wurtzite CdSe (space group P63mc), +0.75% biaxial strain in the (0001) plane
functional: vdW-DF-C09
computed bandgap energy: 0.67 eV
measured: unstrained CdSe (hexagonal, P63mc): band gap = 1.7 eV